We ran r2SCAN+rVV10 on Tl₄US₄ (No. 12) and found that its spin splitting between the valence band edges is 0.98 eV and its E_CBM(opposite spin) − E_CBM is 0.31 eV.
We ran r2SCAN+rVV10 on C₁₁H₁₁BrN₂O₂ (No. 4) and found that its hole eff. mass (4° from c) is 4.3 mₑ, its hole effective mass along the b axis is 8.2 mₑ and its valence-band hole effective mass at an angle of 4° to the reciprocal axis a* is 12 mₑ.
When Ti2ZrMoC4 (Pmmm) is calculated with HSE06, the density of electronic states g(E) within roughly 0.2 eV on either side of the Fermi level is 0.297 states/eV per atom.
We ran HSE06 on Na₂GaH₅ (No. 15) and found that its computed band gap is 2.54 eV.
We ran r2SCANh on Ho₃Ga₅ (No. 63) and found that its enthalpy of formation is -0.73 eV/atom.
We ran PBEsol+DMFT on Mn4FePd3 (Pmmm) (on the lattice of Mn4FeNi3) and found that its computed band gap is 0.00 eV.
We ran r2SCAN on Ga5Sb2AsTe3 (Pmm2) (on the lattice of Ga5Sb2AsSe3) and found that its mean NN distance is 2.514 Å and its mean first-shell distance at the Te site is 2.602 Å.
When Ag₂MgGeTe₄ (No. 121) is calculated with r2SCAN+rVV10, the Ag RMS displacement per axis at 298 K is 0.195 Å, the Mg RMS displacement per axis at 298 K is 0.157 Å, the Ge RMS displacement per axis at 298 K is 0.122 Å and the Te RMS displacement per axis at 298 K is 0.144 Å.